Zn2STe (P3m1, trigonal) | rSCAN | cell volume V: 95.69 Å³ | number of formula units Z: 1 | volume per atom: 23.92 Å³
cubic LaAlO3 (Pm-3m, cubic) | DFT (LDA) | cell volume V (5 atoms): 52.44 Å³ | volume per atom: 10.49 Å³